{"compound": "Mg3Ag4", "space_group": "I4/mmm", "method": "DFT (r2SCAN)", "N_4d(EF) of Ag in states/(eV·Ag atom)": 0.027}
{"compound": "Al5C3N", "space_group": "P63mc", "experimental value": "density 3.039 g/cm³ (X-ray density, X-ray diffraction)", "method": "DFT (r2SCAN)", "shear modulus G [GPa]": 124, "Young's modulus [GPa]": 301, "Poisson coefficient": 0.22, "calculated density [g/cm^3]": 3.02, "bulk modulus of elasticity [GPa]": 176, "universal anisotropy index (5G_V/GR + KV/KR − 6)": 0.13}